First-principles data

PrRu4P12 [Im-3] | HSE06+D3 (remark: 4f moments left out) | total magnetic moment 0.00 μB per formula unit
rhombohedral FeBr3 [No. 148] | HISS | total magnetic moment 0.00 μB per formula unit
tetragonal Ca2MnGe2O7 [No. 113] | DFT-HSE06 | total magnetic moment 0.00 μB per formula unit
tetragonal BaPtC2 [No. 129] | r2SCAN+rVV10 | total magnetic moment 0.00 μB per formula unit
tetragonal Fe2Pt [No. 141] | DFT-r2SCAN | total magnetic moment 6.37 μB per formula unit
trigonal Mo3As2O12 [No. 157] | DFT-PBE | total magnetic moment 0.00 μB per formula unit
monoclinic LuIn4P5S20 [No. 5] | r2SCAN+rVV10 | total magnetic moment 0.00 μB per formula unit
cubic Cu2CoGa [No. 225] | DFT-PBE (remark: another spin order may be lower) | total magnetic moment 0.66 μB per formula unit
antiperovskite Ni3CdN | DFT-r2SCAN | total magnetic moment 0.00 μB per formula unit
FeCo3Si2 [C2/m] | DFT-PBEsol (remark: another spin order may be lower) | total magnetic moment 4.14 μB per formula unit
AgMoO2(AsO4) [Pbca] | DFT-r2SCAN | total magnetic moment 0.00 μB per formula unit
Ca8HfTi15O40 [Cm] | r2SCANh | total magnetic moment 0.00 μB per formula unit
Tl4(CO3)ICl [Pmm2] | r2SCAN+rVV10 | total magnetic moment 0.00 μB per formula unit
layered perovskite Rb2NiF4 | r2SCAN+rVV10 | total magnetic moment 0.00 μB per formula unit
pyrite-type MgTe2 [No. 205] | HSEsol | total magnetic moment 0.00 μB per formula unit
tetragonal Y4Pd2CuAu [No. 139] | DFT-r2SCAN | total magnetic moment 0.00 μB per formula unit